DFT results

| crystal | symmetry | method | remark | mixing energy relative to KHSe and KHS in the Cc structure [meV/atom] |
|---|---|---|---|---|
| K2H2SeS | No. 1 | WC | doubtful: it includes the strain energy of another functional's geometry | 0.580 |